Simulation summary

Calculations on Cs2AgCuF6 (I4/mmm) with r²SCAN+U yield a principal EFG component Vzz at the Cu site of -17.7 ×10²¹ V/m², an EFG asymmetry (Cu) of 0.00, a size of the Cu NMR quadrupolar coupling CQ of 94.3 MHz and a highest Cu NQR frequency of 47.2 MHz. With DFT-LDA, we obtain for Cu2La2Se5 (P42/m, No. 84) a computed electronic band gap of 0.00 eV. Calculations on CuPrGe2 (Cmcm, No. 63) with r²SCAN yield an intraband plasma frequency of 3.58 eV, an rms electron group velocity at EF of 6.61 ×10⁵ m/s, a ρ0λ product of 27.8 ×10⁻¹⁶ Ω m², a smallest principal plasma frequency of 2.75 eV, an ωp,max of 4.05 eV and a resistivity scaling figure of merit ρλ for the best axis of 22.4 ×10⁻¹⁶ Ω m². Calculations on GdRhO3 (Pnma) with r²SCAN yield a Néel temperature of 2.6 K, a magnetic ordering temperature in the mean-field approximation of 3.8 K, a paramagnetic Curie–Weiss temperature of -3.5 K, a width of the magnon spectrum of 0.31 meV, a maximum magnon velocity of 0.12 km s⁻¹ and a min. magnon speed of 0.08 km s⁻¹.